Heusler TiCo2Al (Fm-3m) | DFT (PBEsol) | net magnetic moment per formula unit: 0.97 μB
ZnTi2N3 (R3m) | DFT (r2SCAN) | net magnetic moment per formula unit: 0.00 μB
YScO3 (yttrium scandate) (Pnma) | DFT (r2SCAN) | net magnetic moment per formula unit: 0.00 μB
D022 VPt3 (I4/mmm) | r²SCAN+rVV10 (remark: other calculations of this phase find no net moment) | net magnetic moment per formula unit: 1.03 μB
Ag8Al (I4/mmm) | DFT (r2SCAN) | net magnetic moment per formula unit: 0.00 μB
PtCo2Ni2Al5 (Cm) | DFT (r2SCAN) (remark: another spin order may be lower) | net magnetic moment per formula unit: 3.09 μB
RbLu2F7 (P6_3/m) | DFT (r2SCAN) | net magnetic moment per formula unit: 0.00 μB
BaHgO2 (R-3m) | r²SCAN+rVV10 | net magnetic moment per formula unit: 0.00 μB
Li3UO4 (I4/mmm) | PBEsol0 (remark: other calculations of this phase find no net moment) | net magnetic moment per formula unit: 1.00 μB
La2MgSnO6 (P21/c) | hybrid DFT (HSE06) | net magnetic moment per formula unit: 0.00 μB
Mo2MnVPt4 (Cmmm) | DFT (r2SCAN) (remark: doubtful; another spin order may be lower) | net magnetic moment per formula unit: 2.49 μB
RbCuSb2Te4 (Cmcm) | DFT (r2SCAN) | net magnetic moment per formula unit: 0.00 μB
FeIr4In3 (P4/mmm) | DFT (PBEsol) (remark: another spin order may be lower) | net magnetic moment per formula unit: 4.13 μB
RbYW2O8 (P-3m1) | hybrid DFT (HSE06) | net magnetic moment per formula unit: 0.00 μB
pilsenite (Bi4Te3) | rev-vdW-DF2 | net magnetic moment per formula unit: 0.00 μB
Cu2MgSiS4 (I-42m) | r²SCAN+rVV10 | net magnetic moment per formula unit: 0.00 μB
TiVO4 (I-4m2) | DFT (PBEsol) | net magnetic moment per formula unit: 0.96 μB
Cu2CoGeS4 (copper cobalt germanium sulfide) (I-42m) | DFT (r2SCAN) | net magnetic moment per formula unit: 0.00 μB
NiCu2Zn (I4/mmm) | DFT (r2SCAN) | net magnetic moment per formula unit: 0.00 μB
Ti2VB4C (P3m1) | DFT (r2SCAN) | net magnetic moment per formula unit: 0.00 μB
BaFe3NiC (P6/mmm) | DFT (PBE) (remark: another spin order may be lower) | net magnetic moment per formula unit: 6.21 μB
Zr2CrRh (Cmmm) | DFT (PBEsol) (remark: another spin order may be lower) | net magnetic moment per formula unit: 0.78 μB
Cu2MnSiTe4 (Pmn21) | DFT (r2SCAN) | net magnetic moment per formula unit: 0.00 μB
LaPtAl (P-6m2) | DFT (r2SCAN) | net magnetic moment per formula unit: 0.00 μB
CdI2 (cadmium iodide) (Ibam) | HSE06+D3 | net magnetic moment per formula unit: 0.00 μB
SrCuCo2F8 (Cmmm) | TM (remark: other calculations of this phase find no net moment) | net magnetic moment per formula unit: 7.00 μB
Mn2GeO6 (P-31m) | DFT (r2SCAN) | net magnetic moment per formula unit: 0.00 μB
SmY2Ta3O12 (P2/c) | DFT (r2SCAN) (remark: 4f moments left out) | net magnetic moment per formula unit: 0.00 μB
In17PaMo2TcO36 (P1) | DFT (r2SCAN) (remark: the magnetic order is undecided) | net magnetic moment per formula unit: 3.00 μB
W4CoB3 (I4/mcm) | DFT (r2SCAN) | net magnetic moment per formula unit: 0.00 μB
RbSbF6 (rubidium hexafluoroantimonate) (I4_1) | DFT (PBE) | net magnetic moment per formula unit: 0.00 μB
NaSb5O8 (P-1) | hybrid DFT (HSE06) | net magnetic moment per formula unit: 0.00 μB